Computed values

We ran HSE06 on GaGeSbO6 (P4_2nm, #102) and found that its cell volume is 183.6 Å³, its number of atoms in the cell is 18 and its volume per atom is 10.20 Å³. When RbK4CuSb2 (R-3m) is calculated with r²SCAN, the cell volume (hexagonal axes) is 875.0 Å³ and the number of atoms in the cell is 24. We ran r2SCAN+rVV10 on MgB2N2 (R-3m, #166) and found that its cell volume (hexagonal axes) is 107.9 Å³, its number of atoms in the cell is 15 and its volume per atom is 7.190 Å³. We ran MACE-MPA-0 (machine-learned potential) on Zr2NbCN (C2) and found that its cell volume is 283.4 Å³, its number of formula units Z is 4 and its volume per atom is 14.17 Å³.